First-principles data

Formula, Space group, Theory, Result
HfFe6Si6, P6/mmm, r²SCAN, stiffness matrix element C11 312 GPa; stiffness matrix element C12 86.4 GPa; stiffness matrix element C13 75.6 GPa; stiffness matrix element C33 429 GPa; stiffness matrix element C44 105 GPa
orthorhombic CsBaHfTaO6, "Cmcm, no. 63", HSE06, computed minimum vertical gap between the valence and conduction bands 3.60 eV
orthorhombic Ga2CrSbO8, "Cmmm, no. 65", r2SCAN+U, separation of the two highest valence bands in the VBM spin channel 0.20 eV
cubic GaP(110) on top of cubic BP(110), -, r2SCAN+rVV10, ideal work of separation (W_sep) 1.83 J/m²; shortest nearest-neighbor distance across the interface 1.94 Å; interfacial dipole -0.71 eV